Simulation summary

Ca$_{6}$Ga$_{2}$Al in Immm / r²SCAN / magnetic moment: 0.38 μB per formula unit
Sr$_{2}$CoAuP$_{2}$ in P$\bar{6}$m2 / r²SCAN (remark: doubtful; another spin order may be lower) / magnetic moment: 1.68 μB per formula unit
Hf$_{5}$AlGe$_{3}$ in P6$_{3}$/mcm / r²SCAN / magnetic moment: 0.00 μB per formula unit
BeAlB in F$\bar{4}$3m / r²SCAN / magnetic moment: 0.00 μB per formula unit
Re$_{4}$FeSi$_{3}$ in I4/mcm / TASK (remark: another spin order may be lower) / magnetic moment: 2.19 μB per formula unit
CaYAl$_{2}$Ta$_{4}$O$_{12}$ in Pmmm / r2SCANh / magnetic moment: 0.17 μB per formula unit
K3BF6 in I4/m / r2SCAN0 / magnetic moment: 0.00 μB per formula unit
NaCu$_{5}$V$_{2}$S$_{8}$ in P$\bar{4}$2m / r²SCAN / magnetic moment: 0.00 μB per formula unit
V$_{2}$WCr in Immm / r²SCAN / magnetic moment: 0.00 μB per formula unit
Na$_{4}$TlVO$_{4}$ in Pmmn / r²SCAN (remark: another spin order may be lower) / magnetic moment: 2.0 μB per formula unit
VMnIrRh in Pmmm / PBEsol (remark: doubtful) / magnetic moment: 1.63 μB per formula unit
BeIn$_{2}$Te$_{4}$ in I$\bar{4}$ / optB88-vdW / magnetic moment: 0.00 μB per formula unit
Cr$_{4}$Nb$_{2}$Si$_{5}$ in Ibam / PBE (remark: other calculations of this phase find no net moment) / magnetic moment: 0.68 μB per formula unit
Li2CaRu3P3 in P4/nmm / r²SCAN / magnetic moment: 0.00 μB per formula unit
Fe$_{2}$ReOsO$_{8}$ in P2$_{1}$/m / PBE+U (remark: another spin order may be lower) / magnetic moment: 8.42 μB per formula unit
KNa$_{2}$BiTe$_{3}$ in P2$_{1}$3 / r²SCAN / magnetic moment: 0.00 μB per formula unit